First-principles data

Calculations on Hf₂CP in No. 160 with SevenNet-0 (machine-learned potential) yield a formation energy per atom of -0.56 eV atom⁻¹.